With r²SCAN+rVV10, we obtain for cubic MgO (100) grown on rhombohedral GeTe (11-20) a work of separation per unit area of 0.364 J/m², a shortest interatomic distance across the interface of 3.21 Å and an interfacial dipole of -0.0602 eV.
With r²SCAN+rVV10, we obtain for cubic ScPt3 (100) grown on tetragonal ZrAl3 (001) a work of separation per unit area of 5.88 J/m², a shortest interatomic distance across the interface of 2.52 Å and a work function difference (ScPt3 minus ZrAl3) of 1.00 eV.
Calculations on cubic NaCl (100) grown on tetragonal SrWO4 (001) with r²SCAN+rVV10 yield a work of separation per unit area of 0.616 J/m², a shortest interatomic distance across the interface of 2.29 Å and an interfacial dipole of -0.454 eV.
With r²SCAN+rVV10, we obtain for Cd (0001) deposited on Pt2Si (100) (ThH2 structure) an interface separation energy of 1.87 J/m², a work of adhesion (limited to the metal's work of cohesion) of 0.92 J/m², an equilibrium wetting angle θ_eq of 0 degrees and an interfacial distance of 2.27 Å.